Calculations on eta-phase (Nb3Ni2Si) with r²SCAN yield a plasma energy of 1.6 eV, a root mean square Fermi speed of 0.14 ×10⁶ m/s, a coupling weighted logarithmic mean phonon energy of 14 meV, a coupling weighted root mean square phonon energy of 18 meV, a lambda times mean square phonon energy of 220 meV² and a phonon energy below which half of lambda lies of 16 meV.

With r2SCAN+rVV10 with HSE06 band edges, we obtain for tetragonal GeO2(100) with an orthorhombic ScGe2(010) overlayer (remark: this method failed a lab check: a barrier's change between two metals on one substrate) an electron barrier of -0.18 eV and a hole barrier of 3.93 eV.